{"compound": "ordered Ga₀.₂Al₀.₈As₀.₂Sb₀.₈", "space_group": "Imm2", "system": "(100) surface plane, 4.3 Å slab", "method": "HSE06 hybrid DFT", "calculated smallest direct gap [eV]": 2.118}
{"compound": "SrTi4(AsO4)6", "space_group": "R-3", "method": "r2SCAN meta-GGA", "remark": "without LO-TO splitting", "maximum zone-center phonon frequency (no LO-TO splitting) [cm⁻¹]": 1002}
{"compound": "ZrTiPdIn", "space_group": "P4mm", "method": "DFT (PBEsol)", "elastic tensor component C33 [GPa]": 169.8, "elastic tensor component C44 [GPa]": 78.50, "directionally averaged bare plasma frequency [eV]": 4.043, "Drude ħω_p (ab-plane component) [eV]": 4.117, "free-carrier plasma energy in the c direction [eV]": 3.890, "product of resistivity and electron mean free path, averaged over directions [10⁻¹⁶ Ω m²]": 11.44}
{"compound": "K₂UBr₂Cl₄", "space_group": "C2/m", "method": "r2SCAN+U", "principal component of the electric field gradient at the potassium site [×10²¹ V/m²]": -0.57, "quadrupole asymmetry parameter for potassium": 0.76, "magnitude of e²qQ/h at the K site [MHz]": 0.831, "highest nuclear quadrupole resonance frequency of potassium [MHz]": 0.453, "principal component of the electric field gradient at the bromine site [×10²¹ V/m²]": 7.12, "quadrupole asymmetry parameter for bromine": 0.19}